Calculated properties

rhombohedral Zn<sub>4</sub>SSe<sub>2</sub>Te [#160] | LDA | volume of the unit cell (hexagonal axes) 527.1 Å³ | number of formula units Z 3 | volume per atom 21.96 Å³
BaFeRuO6 [P312] | r²SCAN+U | volume of the unit cell (Z = 1) 131.4 Å³